Q: What does r2SCAN+rVV10 give for Pb2SnTeSe2 in #164?
A: The net magnetization is 0.00 μ_B/atom.

Task: estimate the PBE result for CaCeS2 in #166.
Answer: net magnetization 0.00 μ_B/atom